HgZnSTe (I212121) (+0.75% uniaxial deformation along [001]) was studied in HSE06, where its computed direct band gap equals 1.168 eV.
Sr6MoW3O18 (R3) was studied in r²SCAN, where its computed direct band gap equals 3.484 eV.
Within HSE06, BeZn3S4 (I-42m) is found to have a computed direct band gap of 3.920 eV and a hole effective mass (harmonic mean over directions) of 0.439 m₀.
Within HISS+SOC, Cs2Li2Cd2Se3S (C2) is found to have a computed direct band gap of 3.038 eV.